crystal	symmetry	functional	resistivity rise at 300 K [% per K]	resistivity at 77 K [μΩ cm]	resistivity of 8nm wire along best of three axes at 300 K [μΩ cm]	current weighted mean free path at 300 K [nm]	Drude lifetime at 300 K [fs]	electronic thermal conductivity by Wiedemann Franz at 300 K [W/(m K)]
CuIr3	R-3m	PBEsol + spin-orbit coupling	0.36	1.3	12	8.1	12	84
RuSi	Immm	r²SCAN	0.38	2.2	17	7.6	14	37
Cu3Au-type Ir3Zr	-	r²SCAN	0.36	1.5	20	11	13	78
Ru6MgP4	P-6m2	r²SCAN	0.37	6.8	38	4.6	9.9	17
TiHf2N	Immm	PBEsol + spin-orbit coupling	0.39	4.1	26	5.8	13	26
Ti4InN3	P63/mmc	r²SCAN	0.45	4.5	96	8.1	26	11
W3Ta	Immm	r²SCAN	0.37	0.58	17	28	27	170
RuLaGe3	I4mm	r²SCAN	0.36	4.6	32	7.2	11	27